{"formula": "Ca3MoO6", "sg": "R-3", "case": "paired Ca-on-Mo and Mo-on-Ca antisites, charge: 0", "xc": "r2SCAN", "defect formation energy E_form of a closely spaced antisite pair [eV]": 3.60}
{"formula": "Ge3Sb4O12", "sg": "I-43d", "xc": "r2SCAN", "average LO phonon energy [meV]": 58}